Calculated properties

HSE06 predicts that a Mg substitutional on Ga in monoclinic Sr$_{5}$Ga$_{6}$O$_{14}$ (space group No. 14) (Wyckoff position 4e at (0.27, 0.09, 0.75)) has a transition level above valence band (0/-1) of 0.79 eV and a transition level below conduction band (0/-1) of 3.97 eV. r2SCAN gives the complex formed by a Ga substitutional on Al and a N substitutional on O in α-aluminum(III) oxide a transition level above valence band (+3/+2) of -0.07 eV, a transition level above valence band (+2/+1) of 0.14 eV, a transition level above valence band (+1/0) of 0.58 eV and a transition level above valence band (0/-1) of 2.01 eV. r²SCAN with HSE06 band edges predicts that S on F's site in SbO2F (space group Cc) (remark: further charges may be stable) has a transition level above valence band (+3/+1) of 1.55 eV, a transition level below conduction band (+3/+1) of 1.69 eV, a transition level above valence band (+1/0) of 2.66 eV, a transition level below conduction band (+1/0) of 0.58 eV, a transition level above valence band (0/-1) of 2.94 eV and a transition level below conduction band (0/-1) of 0.29 eV. HSE06 gives a F substitutional on Se in rhombohedral HgCdSeS (space group No. 160) a transition level above valence band (+1/0) of 0.69 eV and a transition level below conduction band (+1/0) of 0.00 eV. DD-RSH-CAM predicts that a W substitutional on Ta in monoclinic Ag$_{7}$TaS$_{6}$ (space group No. 7) (remark: further charges may be stable) has a transition level above valence band (+1/0) of 1.29 eV, a transition level below conduction band (+1/0) of 0.67 eV, a transition level above valence band (0/-1) of 1.83 eV and a transition level below conduction band (0/-1) of 0.14 eV. r²SCAN with HSE06 band edges predicts that Sn on Bi's site in Bi2P4O13 (space group C2/c) (remark: further charges may be stable) has a transition level above valence band (+1/-1) of 2.75 eV and a transition level below conduction band (+1/-1) of 3.58 eV. PBE0 gives Si on Sc's site next to Zr on Sc's site in cubic Sc2O3 (space group Ia-3) a transition level above valence band (+2/+1) of 5.14 eV, a transition level above valence band (+1/0) of 5.14 eV, a transition level above valence band (0/-1) of 5.73 eV and a transition level above valence band (-1/-2) of 5.81 eV. DD-RSH-CAM gives the S vacancy in trigonal Mo$_{3}$Se$_{4}$S$_{2}$ (space group No. 156) (Wyckoff site 1b, x = 1/3, y = 2/3, z = 0.27) a transition level above valence band (0/-1) of 0.60 eV and a transition level below conduction band (0/-1) of 0.31 eV. HSE06 gives a Ni substitutional on Te in monoclinic CaTe$_{2}$O$_{5}$ (space group No. 14) (Wyckoff position 4e at (0.35, 0.14, 0.49)) a transition level above valence band (+2/+1) of 0.12 eV, a transition level below conduction band (+2/+1) of 4.60 eV, a transition level above valence band (+1/-1) of 1.53 eV, a transition level below conduction band (+1/-1) of 3.18 eV, a transition level above valence band (-1/-2) of 1.89 eV and a transition level below conduction band (-1/-2) of 2.82 eV. DD-RSH-CAM gives the N vacancy in monoclinic Al$_{7}$BN$_{8}$ (space group No. 8) (Wyck. 2a, frac. coords. 0.42 0 0.67) a transition level above valence band (+3/+2) of 1.42 eV, a transition level below conduction band (+3/+2) of 4.55 eV, a transition level above valence band (+2/+1) of 1.69 eV, a transition level below conduction band (+2/+1) of 4.27 eV, a transition level above valence band (+1/0) of 4.77 eV and a transition level below conduction band (+1/0) of 1.19 eV. r²SCAN with HSE06 band edges predicts that In on Sc's site in Sc3InS6 (space group R3) (site 3a at 0 0 0) (remark: further charges may be stable) has a transition level above valence band (+4/0) of 0.10 eV and a transition level below conduction band (+4/0) of 2.30 eV. r²SCAN with HSE06 band edges predicts that a Mg substitutional on La in orthorhombic lanthanum yttriate (space group No. 62) (remark: further charges may be stable) has a transition level above valence band (+1/-1) of 0.95 eV and a transition level below conduction band (+1/-1) of 5.36 eV. r2SCAN predicts that the Si vacancy in sinoite (disilicon dinitride oxide) (remark: the host may rearrange around v_Si(-2); v_Si(-3) may not be converged; v_Si can rearrange into a lower defect) has a transition level above valence band (-2/-3) of 2.80 eV. DD-RSH-CAM predicts that a H interstitial defect in monoclinic Ti$_{3}$O$_{3}$N$_{2}$ (space group No. 8) has a transition level above valence band (+1/0) of 2.77 eV. r2SCAN predicts that the complex formed by a Ta substitutional on Sn and the Sn vacancy in cassiterite (tin(IV) oxide) (remark: Ta_Sn–v_Sn can rearrange into a lower defect) has a transition level above valence band (-2/-3) of 1.36 eV. r²SCAN with HSE06 band edges gives a Li substitutional on Ca in orthorhombic CaY$_{2}$O$_{4}$ (space group No. 63) a transition level above valence band (0/-1) of 0.86 eV and a transition level below conduction band (0/-1) of 3.86 eV. r²SCAN+rVV10 with HSE06 band edges predicts that antisite P on the S sublattice in rhombohedral CdInPS (space group No. 160) has a transition level above valence band (0/-1) of 0.12 eV and a transition level below conduction band (0/-1) of 1.46 eV. r²SCAN with HSE06 band edges predicts that a Li substitutional on Zn in LiNbO3-type zinc tin trioxide has a transition level above valence band (0/-1) of 0.79 eV and a transition level below conduction band (0/-1) of 2.35 eV. r²SCAN with HSE06 band edges predicts that a Sb substitutional on Sn in chalcopyrite BeSnAs$_{2}$ has a transition level above valence band (+1/0) of 0.90 eV, a transition level below conduction band (+1/0) of 0.43 eV, a transition level above valence band (0/-1) of 1.16 eV and a transition level below conduction band (0/-1) of 0.17 eV. HSE06 gives a Si substitutional on N in monoclinic CsLiCN$_{2}$ (space group No. 13) (remark: further charges may be stable) a transition level above valence band (0/-1) of 2.30 eV and a transition level below conduction band (0/-1) of 1.72 eV. HSE06 predicts that the Si vacancy in tetragonal CaMg$_{3}$SiN$_{4}$ (space group No. 88) has a transition level above valence band (+1/-1) of 2.15 eV, a transition level below conduction band (+1/-1) of 1.56 eV, a transition level above valence band (-1/-2) of 2.19 eV, a transition level below conduction band (-1/-2) of 1.52 eV, a transition level above valence band (-2/-3) of 2.24 eV and a transition level below conduction band (-2/-3) of 1.46 eV. HSE06 predicts that In on S's site in In2S3 (space group I41/amd) (site 16h at 0 0.01 0.08) (remark: further charges may be stable) has a transition level above valence band (+3/+2) of 1.72 eV, a transition level below conduction band (+3/+2) of 0.15 eV, a transition level above valence band (+2/+1) of 1.80 eV, a transition level below conduction band (+2/+1) of 0.07 eV, a transition level above valence band (+1/0) of 1.85 eV and a transition level below conduction band (+1/0) of 0.02 eV. HSE06 predicts that a Ta substitutional on Hf in monoclinic Na$_{5}$Hf$_{2}$F$_{13}$ (space group No. 12) has a transition level above valence band (+1/0) of 6.26 eV, a transition level below conduction band (+1/0) of 2.76 eV, a transition level above valence band (0/-1) of 8.03 eV and a transition level below conduction band (0/-1) of 0.99 eV. r²SCAN with HSE06 band edges gives interstitial Ar in HfO2 (space group Pca21) a transition level above valence band (0/-1) of 4.97 eV, a transition level below conduction band (0/-1) of 1.11 eV, a transition level above valence band (-1/-2) of 5.01 eV and a transition level below conduction band (-1/-2) of 1.07 eV.